{"formula": "C4H4MnN8O2", "sg": "No. 14", "xc": "r2SCAN+rVV10", "electric field gradient Vzz at Mn [×10²¹ V/m²]": -2.30, "ηQ(Mn)": 0.67, "absolute value of the nuclear quadrupole coupling constant of manganese [MHz]": 18.4, "frequency of the uppermost Mn NQR line [MHz]": 5.13, "electric field gradient Vzz at O [×10²¹ V/m²]": 25.5, "ηQ(O)": 0.54}
{"formula": "BaSi2O5", "sg": "No. 15", "case": "carbon-on-oxygen substitution (CO), Wyckoff site 8f, x = 0.24, y = 0.44, z = 0.78, optimal growth conditions for forming this defect", "xc": "r2SCAN with HSE06 band edges", "defect formation energy at the valence band maximum (q = 0) [eV]": 4.17, "defect formation energy at the valence band maximum (q = -1) [eV]": 7.89, "defect formation energy at the valence band maximum (q = -2) [eV]": 13.03}